Simulation summary

VSnO₄ [Cmmm, #65] | r2SCAN with the gap of HSE06, with independent particles | film k at 248 nm 0.67 | n (film, λ = 248 nm) 3.01
HgTe [F-43m] | r2SCAN, with independent particles | film k at 248 nm 1.73 | n (film, λ = 248 nm) 1.93
Pd₂BaO₄ [I4₁/a, #88] | r2SCAN, with independent particles | film k at 248 nm 0.90 | n (film, λ = 248 nm) 1.74
VTi₂O₄ [C2/m, #12] | r2SCAN+U with the gap of HSE06, with independent particles | film k at 248 nm 0.45 | n (film, λ = 248 nm) 2.25